Simulation summary

| compound | symmetry | theory | volume of the unit cell (hexagonal axes, 30 atoms) [Å³] |
|---|---|---|---|
| Sc2InGaO6 | R3 | DFT-PBEsol | 339.2 |